Computed values

formula  space group  case  functional  remark  result
Hf0.952Mo0.048S2  P-3m1, #164  randomly substituted solid solution  r2SCAN+rVV10  -  mean magnitude of m_s(Mo) inside atomic spheres 1.28 Bohr magnetons
Sr4Ir0.25Pd0.75O6  R-3c, #167  randomly substituted solid solution  r2SCAN  -  mean magnitude of m_s(Ir) inside atomic spheres 0.47 Bohr magnetons
Co0.492Al0.508  Fm-3m  random alloy  r2SCAN  The cell didn't keep the structure that is given, since it was strained by 26%, so its values are those of a distorted form  mean magnitude of m_s(Co) inside atomic spheres 1.43 Bohr magnetons
Mg0.625V0.375S  Fm-3m, #225  randomly substituted solid solution  r2SCAN  -  mean magnitude of m_s(V) inside atomic spheres 2.42 Bohr magnetons
Bi0.25Sc0.75FeO3  R3c, #161  randomly substituted solid solution  r2SCAN+U  -  mean magnitude of m_s(Fe) inside atomic spheres 3.89 Bohr magnetons